Simulation summary

When MoWTe3Se (space group No. 187) (for T = 300 K) is calculated with r²SCAN+rVV10, the lattice thermal conductivity κL in the a direction is 31 W m⁻¹ K⁻¹, the lattice contribution to the b-axis thermal conductivity is 31 W m⁻¹ K⁻¹ and the lattice thermal conductivity along the c axis is 1.4 W m⁻¹ K⁻¹.
When LiYSTe (space group No. 166) is calculated with HSE12, the average electron effective mass is 1.05 mₑ.
We ran r²SCAN on FeHf5S6 (space group No. 162) (remark: not the ground state) and found that its crystal density is 9.430 g/cc, its average nearest-neighbor distance is 2.577 Å, its cell parameter a is 5.806 Å, its c-axis lattice parameter is 6.880 Å, its average distance from Hf to its 6 nearest neighbors is 2.594 Å and its average distance from Fe to its 6 nearest neighbors is 2.564 Å.
When the (100) surface of Ta4Rh5 (space group I4/mmm) (16.8 Å film) is calculated with r²SCAN, the theoretical electronic band gap is 0.00 eV.
We ran r²SCAN on the (0001) facet of Nb3RuS6 (space group No. 182) (terminated by Ru over 3 S) and found that its WF is 3.67 eV.
We ran r²SCAN+rVV10 on ordered Cs0.8Rb0.2Br (space group No. 139) and found that its average electron effective mass is 0.39 mₑ.
When RhPt2O6 (space group No. 12) is calculated with r²SCAN+rVV10, the size of the spin moment per rhodium atom with spin-orbit interaction included is 0.31 Bohr magnetons.
We ran r²SCAN on CoScSi2 (space group No. 63) and found that its Sc 3d orbital occupancy per atom is 2.1, its EF-referenced center of mass of the occupied Sc 3d partial DOS is -2.99 eV, its Co 3d orbital occupancy per atom is 8.1, its EF-referenced center of mass of the occupied Co 3d partial DOS is -2.53 eV, its Si 3p orbital occupancy per atom is 3.0 and its EF-referenced center of mass of the occupied Si 3p partial DOS is -4.64 eV.
When molybdenum replacing tantalum in TaSi2 (space group No. 153) (1 out of 9) is calculated with HSE06, the density of electronic states g(E) within roughly 0.4 eV on either side of the Fermi level is 0.230 states/eV per atom.
We ran r²SCAN+rVV10 on amorphous As29Sb33S38 (remark: a learned potential made the glass) and found that its harmonic specific heat at 500 K is 0.329 kJ/(kg K) and its harmonic specific heat at 600 K is 0.331 kJ/(kg K).
We ran r²SCAN+rVV10 with HSE06 band edges on P-421m BaTe3(100) on P42/mnm TiO2(101) and found that its valence band offset ΔEv (positive if lower in TiO2) is 2.28 eV and its conduction band offset ΔEc (positive if lower in TiO2) is 0.284 eV.
When YTeO4F (space group No. 12) is calculated with r²SCAN, the hull distance is 126 meV atom⁻¹, the atomization energy per atom is 4.94 eV atom⁻¹, the crystal density is 4.42 g/cc and the energy of formation including the spin-orbit interaction is -2.270 eV atom⁻¹.
We ran r²SCAN with HSE06 band edges on vanadium replacing titanium in baddeleyite-type TiO2 and found that its emission linewidth at 300 K for hole capture by the 0 charge state is 0.50 eV.
We ran r²SCAN on Sc3C2F (space group No. 71) and found that its Drude plasma frequency is 0.52 eV, its √⟨v_F²⟩ is 2.47 ×10⁵ m/s, its bulk resistivity × electron mean free path is 479 ×10⁻¹⁶ Ω m², its ωp,min is 0.45 eV, its max. plasma freq. is 0.63 eV and its ρλ along the most favorable axis is 342 ×10⁻¹⁶ Ω m².
When CaNa2Ge (space group No. 59) is calculated with r²SCAN, the hull distance is 69 meV atom⁻¹, the atomization energy per atom is 2.34 eV atom⁻¹ and the crystal density is 2.49 g/cc.
When Ga2Pd2MgSc (space group No. 164) is calculated with r²SCAN, the ratio of absorption cross-section to particle volume for a small sphere suspended in water at wavelengths of 400 to 700 nm is 23 μm²/μm³ and the ratio of absorption cross-section to particle volume for a small sphere suspended in water at wavelengths of 700 to 1350 nm is 5.5 μm²/μm³.
When PuZn2AgO6 (space group No. 1) is calculated with r²SCAN+U, the hull distance is 137 meV atom⁻¹ and the crystal density is 7.28 g/cc.
We ran r²SCAN on ZnRh2La2 (space group No. 127) and found that its Drude plasma frequency is 2.85 eV, its √⟨v_F²⟩ is 3.36 ×10⁵ m/s, its bulk resistivity × electron mean free path is 21.5 ×10⁻¹⁶ Ω m², its ωp,min is 2.42 eV, its max. plasma freq. is 3.57 eV and its ρλ along the most favorable axis is 13.8 ×10⁻¹⁶ Ω m².
When Al2Co11La (space group No. 121) is calculated with r²SCAN, the magnetic moment is 1.22 μB/atom.
We ran r²SCAN on Pt2Pd10La (space group No. 69) and found that its unscreened Drude plasma energy is 3.40 eV, its minimum unscreened plasma energy over polarizations is 2.89 eV, its position of the lowest plasmon resonance is 8.38 eV, its plasmonic quality factor −ε1/ε2 at 633 nm is 0.35, its solar absorptance of an opaque sample is 33 % and its light transmittance τv of a 10 nm layer is 23 %.
We ran r²SCAN with HSE06 band edges on a vacant niobium site in half-Heusler FeNbSb and found that its number of unpaired electrons (q = 0) is 1, its number of unpaired electrons (q = -1) is 2, its number of unpaired electrons (q = -2) is 3 and its number of unpaired electrons (q = -3) is 2.
We ran PBEsol on Zr3TaC2N2 (space group No. 187) and found that its lowest q = 0 optical phonon frequency ν_opt (minus sign if imaginary) is 107.9 1/cm, its phonon contribution to the basal-plane electrical resistivity at 300 K is 37.26 μΩ·cm, its c-axis electron-phonon resistivity at 300 K is 31.66 μΩ·cm, its electron-phonon coupling strength λ is 0.601 and its electron mean free path (EMFP) at 300 K is 5.429 nm.
When CsGeO6I (space group No. 149) is calculated with WC, the average volume per atom is 17.3 A^3/atom.
We ran HSE06 on BiZnTi (space group No. 139) (sheared by +3.6% between the [110] and [001] axes) and found that its theoretical electronic band gap is 0.00 eV.
When Cs2PbBrCl3 (space group I4mm) is calculated with r²SCAN+rVV10, the average volume per atom is 39.3 A^3/atom.
When MgSr2SO6 (space group No. 225) is calculated with r²SCAN, the cell parameter a is 7.529 Å.
When mobile electrons in ordered Sr0.5Ca0.5O (space group No. 166) is calculated with r²SCAN+SOC, the maximum S²σ/τ at 300 K is 11 ×10¹⁰ W/(m K² s), the maximum S²σ/τ at 600 K is 31 ×10¹⁰ W/(m K² s) and the maximum S²σ/τ at 900 K is 56 ×10¹⁰ W/(m K² s).
We ran r²SCAN on LaTiSbO6 (space group P-31c) and found that its Vzz at the La nucleus is -6.21 ×10²¹ V/m², its asymmetry parameter of the electric field gradient at La is 0.00, its La NQCC (absolute value) is 31.0 MHz, its highest zero-field quadrupole resonance frequency of the La nuclei is 6.63 MHz, its Vzz at the Ti nucleus is 1.19 ×10²¹ V/m² and its asymmetry parameter of the electric field gradient at Ti is 0.00.
When Li on Zn's site in Mg2ZnS3 (space group Cc) is calculated with r²SCAN with HSE06 band edges (remark: further charges may be stable), the PL FWHM (300 K, electron capture, initial charge 0) is 0.47 eV.
We ran LDA (VWN) on ordered W0.5Mo0.5 (space group No. 227) and found that its theoretical electronic band gap is 0.00 eV.
When AgK3Se4 (space group No. 71) is calculated with r²SCAN+rVV10, the average Bader volume of K is 22.4 Å3, the average Bader volume of Ag is 27.3 Å3 and the average Bader volume of Se is 37.3 Å3.
We ran r²SCAN+rVV10 on the 119Sn Mössbauer spectrum of Cu2HgSnSe4 (space group Pmn21) and found that its Sn isomer shift δ (vs. CaSnO3 or SnO2) is 1.88 mm/s, its electric quadrupole splitting at the tin nucleus is -0.10 mm/s, its Vzz at the Sn nucleus is 1.12 ×10²¹ V/m² and its asymmetry parameter of the electric field gradient at Sn is 0.54.